Within r2SCAN, YZnSn in P6$_3$/mmc, no. 194 is found to have a mean phonon frequency (Y) of 131 cm-1, a mean phonon frequency (Zn) of 144 cm-1 and a mean phonon frequency (Sn) of 123 cm-1.
Within r²SCAN+U, V$_3$OF$_5$ in C2/m, no. 12 is found to have a mean phonon frequency of 304 cm-1, a Debye temperature of the mean phonon frequency of 583 K, a widest phonon gap of 0 cm-1, a zero point energy of 56.5 meV/atom and an isochoric specific heat at 298 K of 0.700 J/(g K).
Within r2SCAN, K$_2$Nd$_2$IrO$_7$ in R$\bar{3}$c, no. 167 is found to have a mean phonon frequency (K) of 145 cm-1, a mean phonon frequency (Nd) of 133 cm-1, a mean phonon frequency (Ir) of 195 cm-1 and a mean phonon frequency (O) of 396 cm-1.
LaBi$_2$O$_4$I in P4/mmm, no. 123 was studied in r2SCAN, where its mean phonon frequency (La) equals 140 cm-1, its mean phonon frequency (Bi) equals 105 cm-1, its mean phonon frequency (O) equals 354 cm-1 and its mean phonon frequency (I) equals 68 cm-1.
Ba$_2$CuWO$_6$ in I4/mmm, no. 139 was studied in r2SCAN, where its mean phonon frequency (Ba) equals 107 cm-1, its mean phonon frequency (Cu) equals 194 cm-1, its mean phonon frequency (W) equals 192 cm-1 and its mean phonon frequency (O) equals 403 cm-1.
MgZnS$_2$ in I$\bar{4}$2d, no. 122 was studied in r2SCAN, where its mean phonon frequency (Mg) equals 264 cm-1, its mean phonon frequency (Zn) equals 146 cm-1 and its mean phonon frequency (S) equals 257 cm-1.
Within r²SCAN+U, ilmenite nickel titanium oxide in R$\bar{3}$, no. 148 is found to have a mean phonon frequency (Ni) of 217 cm-1, a mean phonon frequency (Ti) of 325 cm-1 and a mean phonon frequency (O) of 450 cm-1.
PtTe$_2$F in C2/m, no. 12 was studied in r²SCAN+rVV10, where its mean phonon frequency (Pt) equals 121 cm-1, its mean phonon frequency (Te) equals 135 cm-1 and its mean phonon frequency (F) equals 211 cm-1.
Within r2SCAN, caesium permanganate in Pnma, no. 62 is found to have a mean phonon frequency (Cs) of 59 cm-1, a mean phonon frequency (Mn) of 439 cm-1 and a mean phonon frequency (O) of 427 cm-1.
Fe4OF6 in P42/nmc was studied in r²SCAN+U, where its mean phonon frequency (Fe) equals 195 cm-1, its mean phonon frequency (O) equals 426 cm-1 and its mean phonon frequency (F) equals 276 cm-1.
Within r²SCAN+rVV10, Ba$_4$SeS$_3$ in Cmmm, no. 65 is found to have a mean phonon frequency (Ba) of 89 cm-1, a mean phonon frequency (Se) of 116 cm-1 and a mean phonon frequency (S) of 173 cm-1.
Within r2SCAN, wurtzite indium mononitride in P6$_3$mc, no. 186 is found to have a mean phonon frequency (In) of 158 cm-1 and a mean phonon frequency (N) of 509 cm-1.
half-Heusler HoAuSn was studied in r2SCAN, where its mean phonon frequency equals 111 cm-1, its Debye temperature of the mean phonon frequency equals 212 K, its widest phonon gap equals 0 cm-1, its zero point energy equals 20.6 meV/atom and its isochoric specific heat at 298 K equals 0.152 J/(g K).
Ni$_2$Si(P$_2$O$_7$)$_2$ in C2/c, no. 15 was studied in r²SCAN+U, where its mean phonon frequency (Ni) equals 205 cm-1, its mean phonon frequency (Si) equals 616 cm-1, its mean phonon frequency (P) equals 649 cm-1 and its mean phonon frequency (O) equals 542 cm-1.
Zn$_2$Ge$_2$AsP$_3$ in C2, no. 5 was studied in r2SCAN, where its mean phonon frequency (Zn) equals 155 cm-1, its mean phonon frequency (Ge) equals 197 cm-1, its mean phonon frequency (As) equals 188 cm-1 and its mean phonon frequency (P) equals 310 cm-1.
Within r2SCAN, RhHg$_2$ in P4/mmm, no. 123 is found to have a mean phonon frequency (Rh) of 151 cm-1 and a mean phonon frequency (Hg) of 84 cm-1.
BiAu$_3$O$_6$ in C2/m, no. 12 was studied in r2SCAN, where its mean phonon frequency (Bi) equals 90 cm-1, its mean phonon frequency (Au) equals 151 cm-1 and its mean phonon frequency (O) equals 439 cm-1.
Within r2SCAN, samarium oxide fluoride in R$\bar{3}$m, no. 166 is found to have a mean phonon frequency (Sm) of 148 cm-1, a mean phonon frequency (O) of 420 cm-1 and a mean phonon frequency (F) of 276 cm-1.
Within r2SCAN, cuspidine (Ca$_4$Si$_2$O$_7$F$_2$) is found to have a mean phonon frequency (Ca) of 222 cm-1, a mean phonon frequency (Si) of 595 cm-1, a mean phonon frequency (O) of 468 cm-1 and a mean phonon frequency (F) of 268 cm-1.
Within r2SCAN, D019 Fe$_3$Ge in P6$_3$/mmc, no. 194 is found to have a mean phonon frequency (Fe) of 189 cm-1 and a mean phonon frequency (Ge) of 174 cm-1.
Within r2SCAN, Ba$_5$Ru$_2$O$_{10}$ in C222$_1$, no. 20 is found to have a mean phonon frequency (Ba) of 98 cm-1, a mean phonon frequency (Ru) of 253 cm-1 and a mean phonon frequency (O) of 363 cm-1.
Within r2SCAN, perovskite strontium hafnium sulfide is found to have a mean phonon frequency (Sr) of 106 cm-1, a mean phonon frequency (Hf) of 113 cm-1 and a mean phonon frequency (S) of 227 cm-1.
CsPO2F2 in Pnma was studied in r2SCAN, where its mean phonon frequency (Cs) equals 58 cm-1, its mean phonon frequency (P) equals 627 cm-1, its mean phonon frequency (O) equals 474 cm-1 and its mean phonon frequency (F) equals 327 cm-1.
Ba$_3$CaSi$_2$ in Ibam, no. 72 was studied in r2SCAN, where its mean phonon frequency (Ba) equals 68 cm-1, its mean phonon frequency (Ca) equals 157 cm-1 and its mean phonon frequency (Si) equals 182 cm-1.